DFT results

formula, symmetry, system, method, remark, work function [eV], observed
PdSnSe, P213, (100) surface, DFT-r2SCAN, -, 5.0, -
Y4PdGa12, Im-3m, "(100) surface, ending in half a plane of Ga over Y4Ga2", DFT-r2SCAN, -, 3.3, -
PdPt8(110) slab, I4/mmm, d_slab = 17.6 Å, r2SCAN+SOC, -, 5.7, -
C2CePa(10-14) slab, R-3m, -, DFT-r2SCAN, -, 2.3, -
half-Heusler CoNbSb(100) slab, -, terminated by NbSb over Co, DFT-r2SCAN, -, 4.0, -
AlNb2V(211) slab, Fm-3m, -, r2SCAN+rVV10, -, 3.8, -
rock salt zirconium carbide(110) slab, Fm-3m, terminated by a half layer of ZrC over ZrC, DFT-r2SCAN, -, 3.7, ZrC (Fm-3m): work function 3.9 eV
In2Ni2Sc(01-11) slab, P-3m1, NM calculation, r2SCAN+rVV10, -, 4.2, -
Co4Ga3Mg(11-20) slab, R-3m, d_slab = 4.0 Å, HISS, doubtful, 3.8, -
Mn5SiTi6(010) slab, Pmmn, terminated by Mn5Si over 6 Ti, DFT-r2SCAN, -, 3.5, -
Pd3In7, Im-3m, "(110) surface, ending in Pd over In", DFT-r2SCAN, -, 4.3, -
ZrCoSn, P-62m, "(10-10) surface, ending in Sn over Co", DFT-r2SCAN, -, 4.4, -
Ag7Al(100) slab, I4/mmm, d_slab = 6.1 Å, DFT-HSE06, -, 4.2, -
Be3SiB2, Pnma, (100) surface, DFT-r2SCAN, -, 4.9, -
SeSn2Te2(0001) slab, R-3m, -, r2SCAN+rVV10, -, 4.9, -
MnPd5S, P4/mmm, "(100) surface, ending in MnPd2 over Pd3S", DFT-r2SCAN, -, 4.5, -